First-principles data

SnHgCuLiS4 (I-4) | DFT (PBEsol) | unit cell volume 344.9 Å³ | number of atoms in the cell 16 | volume per atom 21.56 Å³
GaBSb2 (P-4m2) | DFT (PBE) | unit cell volume (Z = 1) 95.06 Å³
AlAg2Ir2As (P4mm) | PET-MAD-S 1.6 (machine-learned potential) | unit cell volume (6 atoms) 101.8 Å³
Zr6Al2MgN9 (R3m) | r2SCAN meta-GGA | unit cell volume (hexagonal axes) 639.9 Å³ | number of atoms in the cell 54
Ta3Se12I (P4/mnc) | PET-OMat-S (machine-learned potential) | unit cell volume (64 atoms) 1864 Å³
Mn3Nb2Si (R-3m) | DFT (PBEsol) | unit cell volume (hexagonal axes, Z = 3) 233.9 Å³
PaCl4 (I41/amd) | DFT (PBEsol) | unit cell volume (20 atoms) 514.3 Å³
Sr3Ba3Cs2 (R3m) | PET-OMat-S (machine-learned potential) | unit cell volume (hexagonal axes) 1613 Å³ | number of formula units Z 3
GaLiO2 (R-3m) | DFT (PBEsol) | unit cell volume (hexagonal axes) 130.0 Å³ | number of formula units Z 3
GaIn2P3 (Imm2) | vdW-DF2 | unit cell volume (12 atoms) 319.4 Å³ | volume per atom 26.62 Å³
InSb2Se4Cl (C2/m) | r2SCAN+rVV10 | unit cell volume (32 atoms) 868.2 Å³
TaZr2HfN4 (P3m1) | DFT (PBE) | unit cell volume (Z = 2) 185.7 Å³ | volume per atom 11.61 Å³